We ran PBEsol+DMFT on cubic Nb3Ni (Pm-3n) and found that its linear specific heat coefficient γ is 11.636 mJ/(mol K²).
We ran PBEsol+DMFT on tetragonal Fe4Al3 (I4/mmm) (uniaxially strained by +4.5% along [001]) and found that its linear specific heat coefficient γ is 192.92 mJ/(mol K²).
We ran PBEsol+DMFT on trigonal MoSi5C6 (P3m1) and found that its linear specific heat coefficient γ is 4.03 mJ/(mol K²).
When L12 Fe3Ge is calculated with PBEsol+DMFT, the linear specific heat coefficient γ is 112.04 mJ/(mol K²).
We ran PBEsol+DMFT on VSn2S5Se (P3m1) and found that its linear specific heat coefficient γ is 42.993 mJ/(mol K²).
When tetragonal CoCuAl (I4mm) (uniaxially strained by -0.75% along [100]) is calculated with PBEsol+DMFT, the linear specific heat coefficient γ is 4.125 mJ/(mol K²).
When trigonal YPd2As2 (P-3m1) (constrained to the YCu2As2 lattice) is calculated with PBEsol+DMFT, the linear specific heat coefficient γ is 6.610 mJ/(mol K²).
We ran PBEsol+DMFT on cubic MgNiPtZn (F-43m) (constrained to the MgIrPtZn lattice) and found that its linear specific heat coefficient γ is 6.132 mJ/(mol K²).
When a (001) slab of monoclinic NiAu2Sn4 (C2/m) (5.8 Å thick layer) is calculated with PBEsol+DMFT, the linear specific heat coefficient γ is 11.095 mJ/(mol K²).
We ran PBEsol+DMFT on MgRuSn (Pmmm) and found that its linear specific heat coefficient γ is 3.579 mJ/(mol K²).
We ran PBEsol+DMFT on tetragonal Ba4CuAgSb2O8 (I4/mmm) and found that its linear specific heat coefficient γ is 8.50 mJ/(mol K²).
We ran PBEsol+DMFT on orthorhombic MoPAs (Cmc2_1) (biaxially strained by -2.25% in the (001) plane) and found that its linear specific heat coefficient γ is 1.287 mJ/(mol K²).
We ran PBEsol+DMFT on tetragonal Hf3Fe2Ni (I4/mmm) (I4/mmm chemical order, 56% hetero-pairs) and found that its linear specific heat coefficient γ is 11.934 mJ/(mol K²).
We ran PBEsol+DMFT on LiMgCoPb (F-43m) and found that its linear specific heat coefficient γ is 10.632 mJ/(mol K²).
We ran PBEsol+DMFT on tetragonal Cu10CoNi (I4/mmm) and found that its linear specific heat coefficient γ is 89.48 mJ/(mol K²).
When cubic Mo3Cu (Pm-3n) is calculated with PBEsol+DMFT, the linear specific heat coefficient γ is 7.256 mJ/(mol K²).
When Pd3Sn7 (Im-3m) is calculated with PBEsol+DMFT, the linear specific heat coefficient γ is 11.59 mJ/(mol K²).
We ran PBEsol+DMFT on Ir2PtCu (P4/mmm) and found that its linear specific heat coefficient γ is 8.896 mJ/(mol K²).
We ran PBEsol+DMFT on tetragonal TiCo4Al3 (I4/mmm) (at 12 GPa) and found that its linear specific heat coefficient γ is 23.008 mJ/(mol K²).
We ran PBEsol+DMFT on tetragonal VTaCoSi2 (I-4m2) and found that its linear specific heat coefficient γ is 37.150 mJ/(mol K²).
When a (11-20) slab of rhombohedral Ir2CoPt (R3m) (4.0 Å thick layer) is calculated with PBEsol+DMFT, the linear specific heat coefficient γ is 52.92 mJ/(mol K²).
We ran PBEsol+DMFT on a (100)-cut slab of CuAl8 (thickness ≈ 8 Å, indexed as {110} in the underlying cubic cell, Ti substituted for the outermost Al) and found that its linear specific heat coefficient γ is 25.344 mJ/(mol K²).
When monoclinic MnRu4Ir (Pm) is calculated with PBEsol+DMFT, the linear specific heat coefficient γ is 32.094 mJ/(mol K²).
When Heusler TaCo2Ga (biaxially strained by -2.4% in the (001) plane) is calculated with PBEsol+DMFT, the linear specific heat coefficient γ is 24.240 mJ/(mol K²).
We ran PBEsol+DMFT on tetragonal MoCuAl2 (P4/mmm) and found that its linear specific heat coefficient γ is 8.604 mJ/(mol K²).
We ran PBEsol+DMFT on cubic V3GaC (Pm-3m) and found that its linear specific heat coefficient γ is 41.895 mJ/(mol K²).
We ran PBEsol+DMFT on Co5Ru2 (C2/m) and found that its linear specific heat coefficient γ is 45.976 mJ/(mol K²).
We ran PBEsol+DMFT on a (010) slab of orthorhombic ZrCoSi (Pnma) (7.6 Å thick layer) and found that its linear specific heat coefficient γ is 7.281 mJ/(mol K²).
We ran PBEsol+DMFT on monoclinic CuFe2Se4 (C2/m) and found that its linear specific heat coefficient γ is 34.846 mJ/(mol K²).
We ran PBEsol+DMFT on rhombohedral RuCoO3 (R-3) and found that its linear specific heat coefficient γ is 22.770 mJ/(mol K²).
When a (11-20) slab of hexagonal IrCo (P-6m2) (6.6 Å thick layer) is calculated with PBEsol+DMFT, the linear specific heat coefficient γ is 41.88 mJ/(mol K²).
We ran PBEsol+DMFT on tetragonal Co2PtNi (I4/mmm) (biaxially strained by -1% in the (100) plane) and found that its linear specific heat coefficient γ is 65.76 mJ/(mol K²).